Calculated properties

[r²SCAN] silver tetracyanoborate (P-43m, No. 215): shear modulus = 3 GPa, Young's modulus = 9 GPa
[r2SCAN+U] CsO7P2V (P21/c, No. 14): hole mass (along b) = 15 m_e, hole mass (at 6° from c) = 21 m_e